With r²SCAN, we obtain for Sr2RuRhGe2 (P-4m2) a plasma frequency ωp of 2.86 eV, a root mean square (RMS) electron velocity on the Fermi surface of 3.63 ×10⁵ m/s, an electrical resistivity times electron MFP of 22.3 ×10⁻¹⁶ Ω m², a min. plasma freq. of 2.80 eV, a ħω_p (max) of 2.97 eV and a ρλ product along the best axis of 21.2 ×10⁻¹⁶ Ω m².
Calculations on tetragonal Ta4AlGe (P4/mcc) with r²SCAN yield a plasma frequency ωp of 3.47 eV, a root mean square (RMS) electron velocity on the Fermi surface of 3.88 ×10⁵ m/s, an electrical resistivity times electron MFP of 16.7 ×10⁻¹⁶ Ω m², a min. plasma freq. of 2.47 eV, a ħω_p (max) of 4.88 eV and a ρλ product along the best axis of 8.88 ×10⁻¹⁶ Ω m².
With r²SCAN, we obtain for orthorhombic Hf2Zn3Al (Pmm2) a plasma frequency ωp of 3.91 eV, a root mean square (RMS) electron velocity on the Fermi surface of 4.97 ×10⁵ m/s, an electrical resistivity times electron MFP of 16.4 ×10⁻¹⁶ Ω m², a min. plasma freq. of 3.43 eV, a ħω_p (max) of 4.73 eV and a ρλ product along the best axis of 11.6 ×10⁻¹⁶ Ω m².
With r²SCAN, we obtain for Mg3Ir2Ga (Fd-3m) a plasma frequency ωp of 2.89 eV, a root mean square (RMS) electron velocity on the Fermi surface of 4.11 ×10⁵ m/s and an electrical resistivity times electron MFP of 26.1 ×10⁻¹⁶ Ω m².